Calculated properties

Ba₂Cu₂Al (Immm, #71)
functional: r2SCAN meta-GGA
energy above hull: 66 meV/atom
cohesive energy: 3.20 eV/atom
states at Fermi level: 0.79 per eV per atom
unenhanced Sommerfeld coefficient: 9.30 mJ/(mol K²)
density: 5.03 g/cm³

Y₃MgIn₃Te₈ (R-3m, #166)
functional: r2SCAN+rVV10
energy above hull: 114 meV/atom
cohesive energy: 3.87 eV/atom
states at Fermi level: 0.45 per eV per atom
unenhanced Sommerfeld coefficient: 15.8 mJ/(mol K²)
density: 5.66 g/cm³
formation energy with spin-orbit coupling: -1.005 eV/atom

HfSi (Cmcm, #63)
functional: DFT (PBEsol)
lowest optical phonon at the zone centre (negative if imaginary): 118.1 cm⁻¹
mean linear thermal expansion coefficient at 300 K: 7.297 10⁻⁶/K
mean Grüneisen parameter at 300 K: 1.607
heat capacity at constant pressure at 300 K: 44.80 J/(mol K)
entropy at 298.15 K: 54.26 J/(mol K)

Zr₅Sn₃Sb (P6₃/mcm, #193)
functional: r2SCAN meta-GGA
energy above hull: 11 meV/atom
cohesive energy: 5.22 eV/atom
states at Fermi level: 0.40 per eV per atom
unenhanced Sommerfeld coefficient: 8.46 mJ/(mol K²)
density: 7.69 g/cm³
formation energy with spin-orbit coupling: -0.696 eV/atom

Ba₂PdGa₄Ge₃ (P-4m2, #115)
functional: r2SCAN meta-GGA
energy above hull: 85 meV/atom
cohesive energy: 3.60 eV/atom
states at Fermi level: 0.32 per eV per atom
unenhanced Sommerfeld coefficient: 7.6 mJ/(mol K²)
density: 6.50 g/cm³

Al2BiSbO8 (Cmmm)
functional: r2SCAN meta-GGA
lowest optical phonon at the zone centre (negative if imaginary): 105.9 cm⁻¹
mean linear thermal expansion coefficient at 300 K: 4.476 10⁻⁶/K
mean Grüneisen parameter at 300 K: 1.034
heat capacity at constant pressure at 300 K: 211.4 J/(mol K)
entropy at 298.15 K: 176.6 J/(mol K)

CaGeSe2 (Pm)
functional: PBEsol, quasi-harmonic to first order, at constant pressure, with the electrons' part, if any
heat capacity at constant pressure at 300 K by PBEsol: 96.8 J/(mol K)

Fe₂Co₃ (I4/mmm, #139)
functional: r2SCAN meta-GGA
energy above hull: 0.0 meV/atom
cohesive energy: 4.88 eV/atom
states at Fermi level: 0.42 per eV per atom
unenhanced Sommerfeld coefficient: 5.00 mJ/(mol K²)
density: 8.48 g/cm³

LuYCo₄ (Immm, #71)
functional: r2SCAN, quasi-harmonic to first order, at constant pressure, with the electrons' part, if any
heat capacity at constant pressure at 300 K by r2SCAN: 143.4 J/(mol K)

ScV4Mn5 (P4/mmm)
functional: r2SCAN meta-GGA
energy above hull: 25 meV/atom
cohesive energy: 4.06 eV/atom
states at Fermi level: 0.77 per eV per atom
unenhanced Sommerfeld coefficient: 18.2 mJ/(mol K²)
density: 5.95 g/cm³

Au4Al (Cmmm)
functional: r2SCAN meta-GGA
energy above hull: 22 meV/atom
cohesive energy: 3.65 eV/atom
states at Fermi level: 0.27 per eV per atom
unenhanced Sommerfeld coefficient: 3.20 mJ/(mol K²)
density: 14.96 g/cm³
formation energy with spin-orbit coupling: -0.191 eV/atom
expt.: Au4Al (cubic, P4132): density 16.2 g/cm³

Pd₃Si₄ (C2/m, #12), +1% (100) biaxial strain
functional: PBEsol+DMFT
electronic heat capacity coefficient γ: 5.236 mJ/(mol K²)

calcium ferrite-type MgAl₂O₄, element: Mg
functional: a learned potential, harmonic, at constant volume, without any electrons' part, on a structure that the potential relaxed and DFT didn't
harmonic heat capacity at 298 K by a learned potential: 115.5 J/(mol K)
expt.: MgAl2O4 (Fd-3m): heat capacity 27.71 cal/(mol K) (298 K)

Ga8As7P (F-43m)
functional: r2SCAN meta-GGA
volume at 300 K: 22.58 Å³/atom
density at 300 K: 5.12 g/cm³
static bulk modulus: 74 GPa
bulk modulus at 0 K: 73 GPa
bulk modulus at 300 K: 72 GPa
heat capacity at constant pressure at 300 K: 370 J/(mol K)

Mg₉In₂Ga (P4/mmm, #123)
functional: r2SCAN meta-GGA
energy above hull: 17 meV/atom
cohesive energy: 2.02 eV/atom
states at Fermi level: 0.40 per eV per atom
unenhanced Sommerfeld coefficient: 11.3 mJ/(mol K²)
density: 3.34 g/cm³

PtSi₂ (Pnnm, #58)
functional: r2SCAN meta-GGA
energy above hull: 42 meV/atom
cohesive energy: 5.42 eV/atom
states at Fermi level: 0.33 per eV per atom
unenhanced Sommerfeld coefficient: 2.37 mJ/(mol K²)
density: 8.70 g/cm³
formation energy with spin-orbit coupling: -0.411 eV/atom

V11Mn8Al5 (P4/mmm)
functional: r2SCAN+DMFT at 600 K with a fixed double counting
magnetic ions' share of the states at the poorer edge of the gap by DMFT, taken as 0 if there is no gap or a wide band sets it: 0.00 %
electronic heat capacity coefficient by DMFT: 149 mJ/(mol K²)

CoTh2Br2 (C2/m)
functional: r2SCAN+rVV10
energy above hull: 0.0 meV/atom
cohesive energy: 5.26 eV/atom
states at Fermi level: 0.48 per eV per atom
unenhanced Sommerfeld coefficient: 5.70 mJ/(mol K²)
density: 7.95 g/cm³
formation energy with spin-orbit coupling: -1.127 eV/atom

NaTlPb2Se4 (P2/m)
functional: r2SCAN+rVV10
energy above hull: 33 meV/atom
cohesive energy: 3.21 eV/atom
states at Fermi level: 0.32 per eV per atom
unenhanced Sommerfeld coefficient: 5.92 mJ/(mol K²)
density: 7.48 g/cm³
formation energy with spin-orbit coupling: -0.585 eV/atom

Ta₂MoOs (Fm-3m, #225), +1.5% (111) biaxial strain
functional: PBEsol+DMFT
electronic heat capacity coefficient γ: 3.076 mJ/(mol K²)

B₁₃N₂ (C2/m, #12)
functional: r2SCAN meta-GGA
energy above hull: 103 meV/atom
cohesive energy: 6.27 eV/atom
states at Fermi level: 0.05 per eV per atom
unenhanced Sommerfeld coefficient: 1.6 mJ/(mol K²)
density: 2.63 g/cm³
expt.: B13N2 (R-3m): density 2.666 g/cm³

SrCaAg (Cmcm, #63)
functional: r2SCAN meta-GGA
energy above hull: 73 meV/atom
cohesive energy: 2.39 eV/atom
states at Fermi level: 0.81 per eV per atom
unenhanced Sommerfeld coefficient: 5.70 mJ/(mol K²)
density: 3.82 g/cm³

Bi (Pnma, #62)
functional: r2SCAN+rVV10
energy above hull: 50 meV/atom
cohesive energy: 2.50 eV/atom
states at Fermi level: 0.27 per eV per atom
unenhanced Sommerfeld coefficient: 0.64 mJ/(mol K²)
density: 10.01 g/cm³
formation energy with spin-orbit coupling: 0.058 eV/atom
expt.: Bi (A7, R-3m): density 9.8 g/cm³ (293 K); Bi (R-3m): cohesive energy 209.6 kJ/mol (enthalpy of atomisation), Sommerfeld coefficient 0.008 mJ/(mol K²)

SrCu₃Sn₂ (C2/m, #12)
functional: r2SCAN meta-GGA
energy above hull: 69 meV/atom
cohesive energy: 3.58 eV/atom
states at Fermi level: 0.36 per eV per atom
unenhanced Sommerfeld coefficient: 5.10 mJ/(mol K²)
density: 6.80 g/cm³
formation energy with spin-orbit coupling: -0.243 eV/atom